Computed values

Co2PCl (R3m, rhombohedral) by DFT (LDA) (remark: doubtful: it relaxed to a cell whose proportions differ from the given one's by over 8%; another spin order may be lower) -> total magnetic moment 1.11 μB per formula unit
LiSc3O4 (I4/mmm, tetragonal) by DFT-r2SCAN -> total magnetic moment 0.00 μB per formula unit
Heusler MnPd2Ge (Fm-3m, cubic) by DFT-r2SCAN -> total magnetic moment 4.32 μB per formula unit
Th4C3O (Pm-3m, cubic) by DFT-r2SCAN -> total magnetic moment 0.00 μB per formula unit
Ac11Cr4ThN20 (P4, tetragonal) by DFT-r2SCAN -> total magnetic moment 0.00 μB per formula unit
CrRhAs (P-62m, hexagonal) by DFT-PBEsol (remark: not the ground state) -> total magnetic moment 3.34 μB per formula unit
KAgF6 (R-3m, rhombohedral) by DFT-r2SCAN -> total magnetic moment 0.00 μB per formula unit
CsBi (P212121, orthorhombic) by r2SCAN+rVV10 -> total magnetic moment 0.00 μB per formula unit
iron(III) oxide bromide (FeOBr) (Pmmn, orthorhombic) by r2SCAN+U -> total magnetic moment 0.00 μB per formula unit
MnRuF6 (R-3) by DFT-r2SCAN -> total magnetic moment 3.00 μB per formula unit
Rb3CeV2O8 (P-3m1, trigonal) by r2SCAN+U -> total magnetic moment 1.00 μB per formula unit
NaFeF3 (Cmcm) by DFT (LDA) (remark: other calculations of this phase find no net moment) -> total magnetic moment 4.0 μB per formula unit
YCoP (P63/mmc) by DFT-r2SCAN -> total magnetic moment 0.00 μB per formula unit
FeSb2O6 (P42/mnm, tetragonal) by N12 -> total magnetic moment 4.14 μB per formula unit
BaAgP (P63/mmc, hexagonal) by r2SCAN+rVV10 -> total magnetic moment 0.00 μB per formula unit
chalcopyrite magnesium germanium diarsenide by DFT-HSE06 -> total magnetic moment 0.00 μB per formula unit